Calculated properties

formula  space group  theory  result
CsPbCo2Br8  R-3  r2SCAN+U+rVV10  field gradient Vzz (Cs) 1.80 ×10²¹ V/m²; field gradient's asymmetry (Cs) 0.00; quadrupole coupling size (Cs) 0.150 MHz; highest NQR line (Cs) 0.032 MHz; field gradient Vzz (Pb) -1.03 ×10²¹ V/m²; field gradient's asymmetry (Pb) 0.00
Mg14InBi  P-6m2  r2SCAN  field gradient Vzz (Bi) 16.0 ×10²¹ V/m²; field gradient's asymmetry (Bi) 0.00; quadrupole coupling size (Bi) 164 MHz; highest NQR line (Bi) 27.3 MHz
Ge2 La1 Mg2  I4/mmm, No. 139  r2SCAN  field gradient Vzz (La) 4.76 ×10²¹ V/m²; field gradient's asymmetry (La) 0.00; quadrupole coupling size (La) 23.7 MHz; highest NQR line (La) 5.08 MHz; field gradient Vzz (Mg) -0.17 ×10²¹ V/m²; field gradient's asymmetry (Mg) 0.00
Cr1 In1 Mn2 N1  P4/mmm, No. 123  r2SCAN  field gradient Vzz (N) -1.70 ×10²¹ V/m²; field gradient's asymmetry (N) 0.00; quadrupole coupling size (N) 0.840 MHz; highest NQR line (N) 0.630 MHz
In2 Ir1 Mg6  Immm, No. 71  r2SCAN  field gradient Vzz (In) -8.05 ×10²¹ V/m²; field gradient's asymmetry (In) 0.67; quadrupole coupling size (In) 150 MHz; highest NQR line (In) 24.1 MHz
C1 Cl1 I1 N2 Sr2  Cm, No. 8  r2SCAN  field gradient Vzz (C) -4.23 ×10²¹ V/m²; field gradient's asymmetry (C) 0.04; field gradient Vzz (I) -6.28 ×10²¹ V/m²; field gradient's asymmetry (I) 0.37; quadrupole coupling size (I) 104 MHz; highest NQR line (I) 30.5 MHz
Al2 Fr2 O7 Sb2  P-3m1, No. 164  r2SCAN  field gradient Vzz (Fr) 12.0 ×10²¹ V/m²; field gradient's asymmetry (Fr) 0.00; field gradient Vzz (Al) -1.01 ×10²¹ V/m²; field gradient's asymmetry (Al) 0.00; quadrupole coupling size (Al) 3.59 MHz; highest NQR line (Al) 1.08 MHz
Y6GeS4  Cmcm  r2SCAN  field gradient Vzz (Ge) -9.25 ×10²¹ V/m²; field gradient's asymmetry (Ge) 0.85; quadrupole coupling size (Ge) 43.9 MHz; highest NQR line (Ge) 6.86 MHz
Al1 Rh4 Zn2 Zr1  P4/mmm, No. 123  r2SCAN  field gradient Vzz (Zr) 1.00 ×10²¹ V/m²; field gradient's asymmetry (Zr) 0.00; quadrupole coupling size (Zr) 4.25 MHz; highest NQR line (Zr) 1.27 MHz; field gradient Vzz (Rh) -2.53 ×10²¹ V/m²; field gradient's asymmetry (Rh) 0.20
In5 Si1 Sr5  P-6m2, No. 187  r2SCAN  field gradient Vzz (Si) -0.83 ×10²¹ V/m²; field gradient's asymmetry (Si) 0.00
Ag1 Ba2 Pa1 S5  Cmc21, No. 36  r2SCAN+rVV10  field gradient Vzz (Ag) 12.7 ×10²¹ V/m²; field gradient's asymmetry (Ag) 0.76; field gradient Vzz (Pa) 30.8 ×10²¹ V/m²; field gradient's asymmetry (Pa) 0.61
Ir6 Mn1 Ti5  P2/m, No. 10  r2SCAN  field gradient Vzz (Mn) -0.84 ×10²¹ V/m²; quadrupole coupling size (Mn) 6.74 MHz; highest NQR line (Mn) 2.02 MHz
KAgMgCl6  C2  r2SCAN+rVV10  field gradient Vzz (Mg) -1.54 ×10²¹ V/m²; field gradient's asymmetry (Mg) 0.83; quadrupole coupling size (Mg) 7.39 MHz; highest NQR line (Mg) 2.01 MHz
Ce1 Eu1 P2  R-3m, No. 166  r2SCAN+rVV10  field gradient Vzz (Eu) -0.65 ×10²¹ V/m²; field gradient's asymmetry (Eu) 0.00; quadrupole coupling size (Eu) 14.2 MHz; highest NQR line (Eu) 4.26 MHz; field gradient Vzz (P) 0.21 ×10²¹ V/m²; field gradient's asymmetry (P) 0.00
Ag6 Mg8 Zn1  R-3, No. 148  r2SCAN  field gradient Vzz (Ag) -3.25 ×10²¹ V/m²; field gradient's asymmetry (Ag) 0.32; field gradient Vzz (Zn) 6.16 ×10²¹ V/m²; field gradient's asymmetry (Zn) 0.00; quadrupole coupling size (Zn) 18.2 MHz; highest NQR line (Zn) 5.45 MHz
Mn1 P1 Ru1  P-62m, No. 189  r2SCAN  field gradient Vzz (Mn) -2.56 ×10²¹ V/m²; field gradient's asymmetry (Mn) 0.63; quadrupole coupling size (Mn) 20.4 MHz; highest NQR line (Mn) 5.74 MHz; field gradient Vzz (Ru) 1.22 ×10²¹ V/m²; field gradient's asymmetry (Ru) 0.80
Na2CuAsS4  I-4  r2SCAN  field gradient Vzz (Cu) 1.01 ×10²¹ V/m²; field gradient's asymmetry (Cu) 0.00; quadrupole coupling size (Cu) 5.40 MHz; highest NQR line (Cu) 2.70 MHz; field gradient Vzz (As) 1.64 ×10²¹ V/m²; field gradient's asymmetry (As) 0.00
Ni1 O3 Sm1  Pnma, No. 62  r2SCAN+U  field gradient Vzz (Ni) -0.51 ×10²¹ V/m²; field gradient's asymmetry (Ni) 0.70; quadrupole coupling size (Ni) 1.99 MHz; highest NQR line (Ni) 1.07 MHz
Ag1 Al4 Ca2 Pd3  P-4m2, No. 115  r2SCAN  field gradient Vzz (Ca) 0.87 ×10²¹ V/m²; field gradient's asymmetry (Ca) 0.23; quadrupole coupling size (Ca) 0.855 MHz; highest NQR line (Ca) 0.182 MHz; field gradient Vzz (Ag) 7.65 ×10²¹ V/m²; field gradient's asymmetry (Ag) 0.00
Ge1 Ir2 Mg4 Si1  P-6m2, No. 187  r2SCAN  field gradient Vzz (Ge) 18.5 ×10²¹ V/m²; field gradient's asymmetry (Ge) 0.00; quadrupole coupling size (Ge) 87.6 MHz; highest NQR line (Ge) 14.6 MHz; field gradient Vzz (Si) 6.72 ×10²¹ V/m²; field gradient's asymmetry (Si) 0.00
Al2 Si4 W3  C2, No. 5  r2SCAN  field gradient Vzz (Al) -1.57 ×10²¹ V/m²; field gradient's asymmetry (Al) 0.42; quadrupole coupling size (Al) 5.58 MHz; highest NQR line (Al) 1.62 MHz
La1 P2 Pd2 Sr1  P-3m1, No. 164  r2SCAN  field gradient Vzz (Sr) -3.40 ×10²¹ V/m²; field gradient's asymmetry (Sr) 0.00; quadrupole coupling size (Sr) 25.1 MHz; highest NQR line (Sr) 4.18 MHz; field gradient Vzz (La) -2.37 ×10²¹ V/m²; field gradient's asymmetry (La) 0.00
ScCuGa2  Pnma  r2SCAN  field gradient Vzz (Sc) 0.42 ×10²¹ V/m²; field gradient's asymmetry (Sc) 0.25; quadrupole coupling size (Sc) 2.24 MHz; highest NQR line (Sc) 0.476 MHz; field gradient Vzz (Cu) 0.73 ×10²¹ V/m²; field gradient's asymmetry (Cu) 0.95
Bi2 Ti4 W1  I4/mcm, No. 140  r2SCAN  field gradient Vzz (Ti) 2.34 ×10²¹ V/m²; field gradient's asymmetry (Ti) 0.55; quadrupole coupling size (Ti) 14.0 MHz; highest NQR line (Ti) 2.90 MHz; field gradient Vzz (W) 1.44 ×10²¹ V/m²; field gradient's asymmetry (W) 0.00
LiNiPa2S5  Cmc21  r2SCAN  field gradient Vzz (Li) -0.05 ×10²¹ V/m²; field gradient's asymmetry (Li) 0.76; quadrupole coupling size (Li) 0.047 MHz; highest NQR line (Li) 0.026 MHz; field gradient Vzz (Ni) 1.38 ×10²¹ V/m²; field gradient's asymmetry (Ni) 0.61
Al3 Pa2 Zn1  P63/mmc, No. 194  r2SCAN  field gradient Vzz (Zn) 1.76 ×10²¹ V/m²; field gradient's asymmetry (Zn) 0.00; quadrupole coupling size (Zn) 5.19 MHz; highest NQR line (Zn) 1.56 MHz; field gradient Vzz (Al) 1.90 ×10²¹ V/m²; field gradient's asymmetry (Al) 0.25
Al4 Au2 La1 Si1  P4/nmm, No. 129  r2SCAN  field gradient Vzz (La) 10.9 ×10²¹ V/m²; field gradient's asymmetry (La) 0.00; quadrupole coupling size (La) 54.4 MHz; highest NQR line (La) 11.7 MHz; field gradient Vzz (Al) 1.49 ×10²¹ V/m²; field gradient's asymmetry (Al) 0.55
Rb2Na2CmO4  C2/m  r2SCAN  field gradient Vzz (Rb) -9.86 ×10²¹ V/m²; field gradient's asymmetry (Rb) 0.89; quadrupole coupling size (Rb) 31.8 MHz; highest NQR line (Rb) 17.9 MHz; field gradient Vzz (Na) 1.76 ×10²¹ V/m²; field gradient's asymmetry (Na) 0.99
Nb3Pd2Cu  P4/mmm  r2SCAN  field gradient Vzz (Pd) -0.93 ×10²¹ V/m²; field gradient's asymmetry (Pd) 0.00; quadrupole coupling size (Pd) 14.8 MHz; highest NQR line (Pd) 4.44 MHz; field gradient Vzz (Cu) -2.65 ×10²¹ V/m²; field gradient's asymmetry (Cu) 0.00
Gd1 Rh1 Si1  Pnma, No. 62  r2SCAN  field gradient Vzz (Si) 1.81 ×10²¹ V/m²; field gradient's asymmetry (Si) 0.44
C12H8CuN5S2  P-1, No. 2  r2SCAN+rVV10  field gradient Vzz (Cu) 6.92 ×10²¹ V/m²; field gradient's asymmetry (Cu) 0.56; quadrupole coupling size (Cu) 36.8 MHz; highest NQR line (Cu) 19.3 MHz
B6 Ce1 Co12  R-3m, No. 166  r2SCAN  field gradient Vzz (B) 0.66 ×10²¹ V/m²; field gradient's asymmetry (B) 0.73; quadrupole coupling size (B) 0.650 MHz; highest NQR line (B) 0.352 MHz